[r2SCAN+rVV10] Ca3Sb2 [P-3m1]: EFG tensor eigenvalue Vzz for Sb = 1.27 ×10²¹ V/m², quadrupole asymmetry parameter for antimony = 0.00, magnitude of CQ(Sb) = 16.7 MHz, highest-frequency Sb NQR line = 5.00 MHz
[PBEsol+DMFT at 600 K with a fixed double counting] L12 Fe₃Ga: magnetic-ion share of the DMFT DOS at the gap edge where that share is smaller (0 if gapless or if a wide band sets the gap) = 0.00 %, mean long-time local moment on iron in dynamical mean-field theory = 1.75 Bohr magnetons
[r2SCAN] monoclinic AlFeNi₄ [C2/m]: plasma energy ħω_p = 3.61 eV, rms band velocity at the Fermi level = 3.04 ×10⁵ m/s, interconnect figure of merit ρλ = 12.1 ×10⁻¹⁶ Ω m², minimum plasma energy ħω_p = 2.70 eV, maximum plasma energy ħω_p = 4.36 eV, ρ × λ (best axis) = 7.88 ×10⁻¹⁶ Ω m²
[r2SCAN] austinite AsCaHO₅Zn: electron effective mass along a = 0.40 mₑ, conduction-band effective mass along c = 0.45 mₑ, effective mass of electrons along the crystallographic b axis = 0.45 mₑ
[r2SCAN + spin-orbit coupling] BaTe2 [C2/c]: valence-band spin splitting Δv = 0.00 meV, valence-band spin-splitting coefficient α = 0.00 eV Å, energy separation of the spin-split conduction bands = 0.00 meV, spin-splitting parameter α of the conduction band = 0.00 eV Å
[HSE06] triclinic CaHf₁₅O₃₁ [P1]: theoretical band-gap energy = 4.9 eV
[r2SCAN] tetragonal Cr₂NiRu [I4/mmm]: 3d-projected local density of states at the Fermi level per eV per chromium atom = 1.05, 3d-projected local density of states at the Fermi level per eV per nickel atom = 0.53, 4d-projected local density of states at the Fermi level per eV per ruthenium atom = 0.83
[r2SCAN] LiAgIn2Sn2Se8 [Imm2]: atomic volume = 26 Å³ per atom
[r2SCAN+rVV10] Pt2Bi5 [C2/c]: worst-axis ρ0λ = 24.5 ×10⁻¹⁶ Ω m²
[r2SCAN] FeAl2 [Fddd], at 300 K: lattice thermal conductivity κL in the a direction = 15 W/(m K), LTC along the b-axis = 15 W/(m K), phonon thermal conductivity parallel to c = 16 W/(m K)
[DD-RSH-CAM] geikielite (MgO₃Ti) [R3̄], niobium dopant on a titanium site: trap level Et − Ev (+1/0) = 5.20 eV, trap depth Ec − Et (+1/0) = 1.57 eV, trap level Et − Ev (0/-1) = 5.78 eV, trap depth Ec − Et (0/-1) = 0.99 eV
[r2SCAN] tetragonal Nb₂NiZn [P4/mmm]: shortest Nb–Ni distance = 2.69 angstrom, smallest zinc–zinc separation d_min = 2.78 angstrom